spinel Er₂MgSe₄, vacant Er site, under the most favorable growth conditions for the defect
functional: r2SCAN+rVV10 with HSE06 band edges
remark: further charges may be stable
formation energy with Fermi level in mid gap: 2.76 eV

GaB₂NP₂ (P3m1)
functional: HISS
volume: 12 Å³/atom